r2SCAN+D3(BJ) predicts that VSn₂S₄Se₂ (space group P3̄m1, No. 164) has a crystallographic density D_x of 4.775 g/cc, an avg. NN distance r_NN of 2.543 Å, a lattice parameter a of 3.633 Å, a cell length c of 17.48 Å and an average V-site bond length (6 nearest neighbors) of 2.438 Å.
r2SCAN gives Ag₃CrO₄F (space group P4̄3m, No. 215) a frequency of the strongest IR mode of 865 1/cm, a band strength A of the most intense IR absorption of 3916 km/mol, a total infrared intensity of 4710 km/mol and a max. polar LO freq. of 919 1/cm.